First-principles data

r2SCAN meta-GGA run on IrCuIn4 in I4/mcm, #140 finished: density of states at the Fermi energy = 0.48 per eV per atom
r2SCAN meta-GGA run on Pd4AuIn in C2/m finished: density of states at the Fermi energy = 0.39 per eV per atom
r2SCAN meta-GGA run on FeNi2Rh in I4/mmm finished: density of states at the Fermi energy = 0.38 per eV per atom
r2SCAN+rVV10 run on GeTaTe4 in Cmc21, #36 finished: density of states at the Fermi energy = 0.49 per eV per atom
r2SCAN meta-GGA run on Ta4V9 in R-3m, #166 finished: density of states at the Fermi energy = 0.97 per eV per atom
r2SCAN meta-GGA run on BaPd6Ge4 in P-6m2, #187 finished: density of states at the Fermi energy = 0.39 per eV per atom
r2SCAN meta-GGA run on CaY3In4 in R-3m finished: density of states at the Fermi energy = 0.50 per eV per atom
r2SCAN meta-GGA run on Dy2Pt7In16 in Cmmm, #65 finished: density of states at the Fermi energy = 0.40 per eV per atom
r2SCAN meta-GGA run on La2YAg3 in P4/mmm, #123 finished: density of states at the Fermi energy = 0.74 per eV per atom
r2SCAN meta-GGA run on Sc5Ga2Sb2 in Cmce, #64 finished: density of states at the Fermi energy = 0.40 per eV per atom
r2SCAN meta-GGA run on SrPdZn3 in Cmcm, #63 finished: density of states at the Fermi energy = 0.42 per eV per atom
r2SCAN meta-GGA run on La2PtZn5 in Cmcm finished: density of states at the Fermi energy = 0.55 per eV per atom